| formula | space group | method | E_hull [meV atom⁻¹] | cohesive energy [eV per atom] | density of states at the Fermi level [per eV per atom] | unrenormalized Sommerfeld coefficient γ0 [mJ/(mol K²)] | mass density [g cm⁻³] | SOC-corrected formation energy [eV per atom] |
|---|---|---|---|---|---|---|---|---|
| TaRu2Au | P4/mmm | r2SCAN | 78 | 6.18 | 0.51 | 4.80 | 15.92 | -0.220 |